Computed values

r2SCAN predicts that orthorhombic bismuth vanadate has a rms displacement at 298 K (O, a) of 0.104 Å, a rms displacement at 298 K (O, b) of 0.105 Å and a rms displacement at 298 K (O, c) of 0.104 Å.

r2SCAN predicts that triclinic Au2In2Te3Se in P1 has a mean distance from Se to its 3 nearest neighbours of 2.747 Å.

r2SCAN gives orthorhombic Nb3VMo4 in Pmmm a reflectance (450 nm) of 57 %, a reflectance (550 nm) of 59 %, a reflectance (633 nm) of 58 % and a reflectance (650 nm) of 59 %.

r²SCAN+rVV10 predicts that trigonal K5Na2Ca2Te3 in P-3m1 has a density of 2.01 g/cm³, an energy above competing phases of 94 meV/atom and a cohesive energy of 2.42 eV/atom.